Formula; Symmetry; Theory; Result
orthorhombic B4PAsSb2; Pmm2; r2SCAN; volume of the conventional unit cell (Z = 1) 122.3 Å³
rhombohedral RbAgC2N2; R-3m; PBEsol; "volume of the conventional unit cell (hexagonal axes) 488.1 Å³; number of formula units Z 3; volume per atom 27.11 Å³"
orthorhombic Ti4N4At3Br; Fmm2; HSE06+D3(BJ); "volume of the conventional unit cell 958.5 Å³; number of atoms in the cell 48"
tetragonal Hf2Ir3Pt3B2; P4mm; PBE; volume of the conventional unit cell (Z = 1) 150.4 Å³
rhombohedral Rb2PbU3S8; R3m; r2SCAN+rVV10; volume of the conventional unit cell (hexagonal axes, Z = 3) 1355 Å³
Li2Sr5Cl12; C2/m; r2SCAN+rVV10; "volume of the conventional unit cell 1023 Å³; number of formula units Z 2"
monoclinic Sn2GeSiO8; C2/m; r2SCAN; "volume of the conventional unit cell 491.8 Å³; number of formula units Z 4"
triclinic C8H26B2N4; P-1; rVV10; volume of the conventional unit cell (Z = 1) 294.5 Å³
tetragonal Y2Cu2In; P4/mbm; r2SCAN+rVV10; "volume of the conventional unit cell 208.2 Å³; number of atoms in the cell 10"
MgMoN2; P63/mmc; PBEsol; volume of the conventional unit cell (8 atoms) 76.46 Å³
tetragonal LuYTl6; P4/mmm; PBEsol; "volume of the conventional unit cell 202.3 Å³; number of atoms in the cell 8"
trigonal Ga4P3As; P3m1; r2SCAN; "volume of the conventional unit cell 166.8 Å³; number of atoms in the cell 8"
MoAlB MAB phase; -; r2SCAN; "volume of the conventional unit cell 138.8 Å³; number of formula units Z 4; volume per atom 11.57 Å³"
ScGe2SbS5; P3m1; rev-vdW-DF2; "volume of the conventional unit cell 192.2 Å³; number of formula units Z 1"
hexagonal Mg3CuAl3Ge2; P-62m; HSE12s; "volume of the conventional unit cell (9 atoms) 157.5 Å³; volume per atom 17.50 Å³"
BeZn2Se2Te; P3m1; LDA; "volume of the conventional unit cell 129.0 Å³; number of atoms in the cell 6"
orthorhombic VSi; Pnma; r2SCAN; volume of the conventional unit cell (Z = 4) 103.7 Å³
orthorhombic PbW3O9; Amm2; r2SCAN; volume of the conventional unit cell (26 atoms) 367.9 Å³
tetragonal CaTeMoO6; P-42_1m; r2SCAN+rVV10; volume of the conventional unit cell (18 atoms) 254.0 Å³
tetragonal YScN2; P4/mmm; PBEsol; "volume of the conventional unit cell (Z = 1) 51.38 Å³; volume per atom 12.84 Å³"
tetragonal Sc3UN4; I4/mmm; r2SCAN; "volume of the conventional unit cell 196.3 Å³; number of atoms in the cell 16; volume per atom 12.27 Å³"
cubic Nb6SnIr; Pm-3; rev-vdW-DF2; volume of the conventional unit cell (Z = 1) 143.7 Å³
calcite-type ZnCO3; -; PBEsol; "volume of the conventional unit cell (hexagonal axes) 280.0 Å³; number of formula units Z 6"
GeCo; Pm-3m; PW91; "volume of the conventional unit cell 25.19 Å³; number of formula units Z 1"